Computed values

Crystal, Method, Remark, Result
6H-SiC(0001) with an YRh5 overlayer, r2SCAN with HSE06 band edges, this method failed its lab check, electron barrier 1.16 eV; hole barrier 1.75 eV
cubic Laves phase ZrW2(110) on top of cubic BN(110), r2SCAN+rVV10 with HSE06 band edges, this method failed a lab check: a barrier's change between two metals on one substrate, electron barrier 3.03 eV; hole barrier 2.76 eV
"cubic YZn(110) on top of tetragonal CuBSe2(101), lattice match 2", r2SCAN+rVV10 with HSE06 band edges, this method failed a lab check: a barrier's change between two metals on one substrate, electron barrier 1.40 eV; hole barrier 0.942 eV
phosphorene monolayer/Hf(10-10), r2SCAN+rVV10 with HSE06 band edges, "the sheet didn't stay whole; this method failed a lab check: a barrier's change between two contacts, against spectra", electron barrier 1.09 eV; hole barrier 0.427 eV
amorphous Zr0.7Si0.3O2/4H-SiC stack, r2SCAN with hybrid band edges, a learned potential made the glass; this method failed a lab check: barrier for electrons, electron barrier 0.883 eV
amorphous Be0.6Hf0.4O1.4/GaN stack, r2SCAN with hybrid band edges, a learned potential made the glass; this method failed a lab check: barrier for electrons, electron barrier 2.467 eV
bcc Mo(100) on top of rhombohedral Y6WO12(01-12), r2SCAN+rVV10 with HSE06 band edges, this method failed a lab check: a barrier's change between two metals on one substrate, electron barrier 0.631 eV; hole barrier 3.79 eV
amorphous Hf0.5Sc0.5O1.5N0.17/GaN stack, r2SCAN with hybrid band edges, a learned potential made the glass; this method failed a lab check: barrier for electrons, electron barrier 1.538 eV
HfNi2Si2 on 3C-SiC(110), r2SCAN with HSE06 band edges, this method failed its lab check, electron barrier 0.52 eV; hole barrier 1.70 eV
α-Al(100) on top of rhombohedral CrI3(0001), r2SCAN+rVV10 with HSE06 band edges, this method failed a lab check: a barrier's change between two metals on one substrate, electron barrier 0.444 eV; hole barrier 1.03 eV
cubic PtAl(110) on top of zinc-blende ZnTe(110), r2SCAN+rVV10 with HSE06 band edges, this method failed a lab check: a barrier's change between two metals on one substrate, electron barrier 1.18 eV; hole barrier 0.85 eV
"tetragonal MnIr(101) on top of orthorhombic YAlO3(110), lattice match 3", r2SCAN+rVV10 with HSE06 band edges, this method failed a lab check: a barrier's change between two metals on one substrate, electron barrier 3.14 eV; hole barrier 4.22 eV
Pm-3m YZn(100) on I4/mmm Sr4As2O(001), r2SCAN+rVV10 with HSE06 band edges, this method failed a lab check: a barrier's change between two metals on one substrate, electron barrier 1.03 eV; hole barrier 0.72 eV
Mn5Si3-type Y5Si3(0001) on top of InSe(0001) [P63/mmc], r2SCAN+rVV10 with HSE06 band edges, this method failed a lab check: a barrier's change between two metals on one substrate, electron barrier 0.880 eV; hole barrier 0.242 eV
Au(111) coating on corundum-type In2O3(11−20), r2SCAN+rVV10 with HSE06 band edges, -, electron barrier -0.08 eV
ZrSe3 monolayer/TiC(100), r2SCAN+rVV10 with HSE06 band edges, "this method failed a lab check: a barrier's change between two contacts, against spectra", electron barrier 0.657 eV; hole barrier 0.567 eV